[r²SCAN] ordered Sn0.3Si0.7 (Imm2, no. 44): unit-cell edge length a = 4.047 Å, cell parameter along the b axis = 4.091 Å, lattice parameter c = 29.08 Å